Simulation summary

Compound  Space group  Case  experiment  Theory  Remark  Result
2H-WSe2  P63/mmc  -  static permittivity 16 (in the basal plane)  r2SCAN+rVV10  -  ε(0) 11.9
AcAu2  P6/mmm  -  -  GGA-PBE  -  net magnetic moment μ 0.00 μ_B/atom
rhombohedral HfNbC2  R-3m  -  -  GGA-PBEsol  -  ρ(300 K) 18.4 μΩ·cm
cubic ordered Mg0.75Hg0.25Se  P-43m  -  -  GW (G0W0 from PBE)  -  theoretical bandgap energy 2.36 eV
tetragonal NdTeCl  P4/nmm  -  -  GGA-PBE  4f moments left out  net magnetic moment μ 0.00 μ_B/atom
rhombohedral Bi2Te3  R-3m  -  density 7.815 g/cm³ (tellurobismuthite), cohesive energy 2.34 eV per atom (heats of formation)  GGA-PBE  -  volumetric mass density 7.20 g/cm3; decomposition energy ΔE_d (compound minus competing phases) -61 meV atom⁻¹; E_coh 2.70 eV/atom
tetragonal UMnSbN  P4/nmm  -  -  r2SCAN+rVV10  -  ΔH_f -0.98 eV/atom
rhombohedral Bi3SbTe6  R3m  -0.5% (001) biaxial strain  -  PBE+D3  -  theoretical direct gap E_g,dir 0.224 eV
hexagonal HfWN2  P-6m2  -  -  r²SCAN  -  ΔH_f -1.01 eV/atom
tetragonal ThMn2Ge2 (100) surface  I4/mmm  6.0 Å thick film  -  GGA-PBEsol  -  net magnetic moment μ 0.86 μ_B/atom
trigonal Sm2Mg7Bi2Sb5  P-3m1  -  -  r²SCAN  -  ΔH_f -0.62 eV/atom
rhombohedral InAlO3  R3m  -  -  r²SCAN  doubtful: it includes the strain energy of another functional's geometry  ΔH_f -2.52 eV/atom
NaZnF3  Pm-3m  -  -  HSE06@PBE  -  theoretical direct gap E_g,dir 7.615 eV
benitoite-type BaSi4O9  -  -  -  r2SCAN (on a learned potential's structures, which DFT didn't relax again where its forces were small, with any size correction from that potential's own relaxations)  -  migration energy of interstitial copper 1.34 eV
triclinic Na4SnO4  P-1  -  -  GGA-PBE  -  volumetric mass density 3.26 g/cm3; decomposition energy ΔE_d (compound minus competing phases) -9 meV atom⁻¹; E_coh 3.77 eV/atom
trigonal Mg6S3Te2Se  P31m  -  -  vdW-DF-C09  -  theoretical direct gap E_g,dir 1.984 eV
tetragonal ThCoSi3  I4mm  -  -  r²SCAN  -  volumetric mass density 7.63 g/cm3; decomposition energy ΔE_d (compound minus competing phases) -19 meV atom⁻¹; E_coh 5.57 eV/atom; DOS at the Fermi level 0.31 per eV per atom
hexagonal WC  P-6m2  +1% biaxial strain in the (0001) plane  unstrained WC (P-6m2): resistivity 20 μΩ cm (298 K), resistivity 19 μΩ cm  GGA-PBEsol  -  lowest ω_opt(Γ) (< 0 if imaginary) 578.0 cm-1; ρ_ab (phonon-limited, 300 K) 11.21 μΩ·cm; c-axis ρ_e-ph at 300 K 13.51 μΩ·cm; electron-phonon coupling strength λ 0.158; mean free path l_e of conduction electrons at 300 K 23.09 nm
rhombohedral Sr2BiTaO6  R3  -  -  GGA-PBE  -  ΔH_f -2.54 eV/atom
monoclinic CuCrOS  Pm  applied [010]–[100] shear of +3.6%  -  GGA-PBEsol  doubtful: the cell may not be fully relaxed  theoretical direct gap E_g,dir 0.517 eV
tetragonal IrCuAu2Be2  P4/mmm  -  -  r²SCAN  -  volumetric mass density 14.49 g/cm3; E_coh 4.55 eV/atom; DOS at the Fermi level 0.22 per eV per atom
orthorhombic LaPS  Pnma  -  -  HSE  -  theoretical bandgap energy 0.74 eV
orthorhombic LiZn2GaO4  Pmn21  -  -  HSE  -  cell volume per atom 11.4 A^3/atom
monoclinic NIBr  C2/m  -  -  r2SCAN+rVV10  -  ΔH_f -0.03 eV/atom